TlC3F (No. 166) was studied in r2SCAN+rVV10, where its unit cell volume (hexagonal axes, Z = 6) equals 476.7 Å³.

Within GGA-PBEsol, ZrTa7C4 (No. 156) is found to have a unit cell volume of 167.1 Å³, a number of formula units Z of 1 and a volume per atom of 13.92 Å³.

Pd3Cd7 (No. 229) was studied in SevenNet-l3i5 (machine-learned potential), where its unit cell volume (Z = 4) equals 871.1 Å³.

Ca3Sn2 (P4/mbm) was studied in r²SCAN, where its unit cell volume (Z = 2) equals 315.0 Å³.